With DFT-PBEsol, we obtain for LiMgPt$_{2}$ [P$\bar{6}$m2, #187] a resistivity of a square wire of width 8 nm at room temperature of 10.9 μΩ·cm.

With DFT-r2SCAN, we obtain for Zr6AlSi [Pm-3] a magnetic moment per atom of 0.18 μB/atom.

Calculations on Li$_{2}$Fe$_{2}$NbO$_{6}$ [P1, #1] with r2SCAN+U yield a magnetic moment per atom of 0.00 μB/atom.

Calculations on BaMn$_{2}$Sb$_{2}$ [I4/mmm, #139] with DFT-r2SCAN yield a crystallographic density D$_{x}$ of 5.79 g/cm³, a decomposition energy ΔE$_{d}$ (compound minus competing phases) of -98 meV/atom and a cohesive energy of 3.47 eV atom⁻¹.